Q: What does r2SCAN+U give for melilite-type Ba2Ge2MnO7 (remark: without LO-TO splitting)?
A: The maximum zone-center phonon frequency (no LO-TO splitting) is 843 cm-1.

Task: estimate the r2SCAN result for monoclinic NaNpO5Ti [C2/c].
Answer: E above hull 79 meV atom⁻¹, cohesive energy 6.08 eV atom⁻¹, mass density 5.07 g/cc and formation energy with SOC -3.058 eV atom⁻¹

Q: What does HISS give for sillenite Bi12GeO20 (r²SCAN-relaxed geometry)?
A: The computed E_gap is 4.15 eV.
Experiment gives it an optical gap of 3.0 eV (absorption edge, approximate).

Task: estimate the r2SCAN+rVV10 result for monoclinic C5H10N2O2 [P2_1/c].
Answer: shortest H–N distance 1.02 angstrom, shortest C–H distance 1.09 angstrom and shortest C–O distance 1.24 angstrom

Q: What does PET-OMAD-S (machine-learned potential) give for tetragonal K4Li4S3Se [I4mm]?
A: The mean atomic volume is 21.7 Å^3/atom.

Task: estimate the r2SCAN result for monoclinic Cu2Sn2Y [C2/m].
Answer: zz component of the Y electric-field-gradient tensor in its principal axis system 3.48 ×10²¹ V/m², Y quadrupolar asymmetry parameter η_Q 0.86, zz component of the Cu electric-field-gradient tensor in its principal axis system 1.65 ×10²¹ V/m², Cu quadrupolar asymmetry parameter η_Q 0.84, magnitude of the Cu quadrupole coupling constant 8.79 MHz and highest nuclear quadrupole resonance frequency of copper 4.88 MHz

Task: estimate the r2SCAN+rVV10 result for trigonal GaGeSb [P-3m1].
Answer: ω_p 1.06 eV, RMS Fermi velocity 4.35 ×10⁵ m/s, product of resistivity and mean free path 210 ×10⁻¹⁶ Ω m², minimum plasma energy ħω_p 0.78 eV, largest principal plasma frequency 1.18 eV and figure of merit ρλ along the optimal transport axis 182 ×10⁻¹⁶ Ω m²

Q: What does HSE06 with r2SCAN's spin-orbit shift give for a PtS2/SnS van der Waals heterostructure?
A: The computed band gap E_g of SnS is 2.13 eV and the computed band gap E_g of PtS2 is 2.62 eV.

Q: What does PBEsol+DMFT at 600 K with a fixed double counting give for tetragonal N2TiW [P4/mmm]?
A: The magnetic-ion character at the poorer band edge in DMFT, set to 0 if gapless or if a wide band determines the gap is 0.00 %.

Task: estimate the r2SCAN result for hexagonal H3O9P3Sc2 [P6_3/m] (calculated at 300 K).
Answer: 100 × F_cubic/F_harmonic at classical thermal displacements 15

Task: estimate the r2SCAN+rVV10 result for tetragonal Ba2InIrN [P4/mmm].
Answer: mean Ba Bader volume 26.9 Å^3, mean Ir Bader volume 28.6 Å^3, mean In Bader volume 37.3 Å^3 and mean N Bader volume 12.9 Å^3

Task: estimate the TASK result for orthorhombic AsBi4GaIn4 [Imm2] (at the lattice parameters of In4GaAsSb4).
Answer: density of states within about 0.2 eV of the Fermi energy 0.024 states/eV per atom

Task: estimate the HSE06 + spin-orbit coupling result for the junction between HgZnS (37.5% Hg) and Ge on a (110) Ge substrate (remark: this method failed a lab check: barrier for electrons).
Answer: conduction-band offset (Ge minus Hg0.375Zn0.625S) 0.440 eV

Task: estimate the HSE06 result for double perovskite Cs2NaScCl6 [Fm-3m].
Answer: computed E_gap 5.54 eV

Task: estimate the r2SCAN+rVV10 result for triclinic C26H28CoF2N4O10 [P-1].
Answer: mean atomic volume 9.1 Å^3/atom

Q: What does r2SCAN give for Y4InCBi [Cmcm]?
A: The DOS at the Fermi level is 0.11 per eV per atom.

Task: estimate the r2SCAN result for Co7Pd [P-6m2].
Answer: 3d-projected local density of states at the Fermi level per eV per cobalt atom 0.81 and 4d-projected local density of states at the Fermi level per eV per palladium atom 0.23

Q: What does r2SCAN give for orthorhombic BPt6 [Fddd]?
A: The second-order elastic constant C11 is 382 GPa, the second-order elastic constant C12 is 210 GPa, the second-order elastic constant C13 is 215 GPa, the second-order elastic constant C22 is 305 GPa, the second-order elastic constant C23 is 233 GPa and the second-order elastic constant C33 is 258 GPa.

Task: estimate the r2SCAN result for La4Mg [I4/mmm].
Answer: bulk modulus B_0 27 GPa

Task: estimate the r2SCAN+rVV10 result for monoclinic Cs3Dy2S6Y [C2/m] (remark: 4f levels left out).
Answer: E above hull 3 meV atom⁻¹ and mass density 4.87 g/cc

Q: What does r2SCAN+rVV10 give for tetragonal Nb2Se [P4/nmm] (+2% equibiaxial strain in (001), other strain components zero)?
A: The density of states within about 0.2 eV of the Fermi energy is 0.576 states/eV per atom.

Task: estimate the r2SCAN result for rhombohedral Mg2Rh3Sn2 [R3m] (remark: metallic, and in good metals electrons carry most of the heat).
Answer: bulk modulus divided by modulus of rigidity 2.21, speed of longitudinal sound waves 5.06 km/s, transverse speed of sound 2.69 km/s, average speed of sound 3.00 km/s, Θ_D 345 K and minimum lattice thermal conductivity κ_min 0.87 W m-1 K-1

Task: estimate the r2SCAN+rVV10 shifted to the HSE06 gap result for triclinic RbSe3Si [P-1].
Answer: n at 589 nm along the indicatrix axis 6° from the crystallographic c axis 2.26, principal refractive index at 589 nm (25° from b) 2.40 and index of refraction at 46° to the a-axis for a wavelength of 589 nm 3.19

Task: estimate the r2SCAN+rVV10 result for trigonal Cl6KPuSc [P-31c].
Answer: electron DOS effective mass 14 m₀, effective conduction band density of states (300 K) 1.3e+21 per cm³, energy offset of the next same-spin conduction band 0.00 eV, opposite-spin CB edge relative to the overall CB minimum 0.26 eV, effective mass (holes) 34 m₀ and m_dh* 18 m₀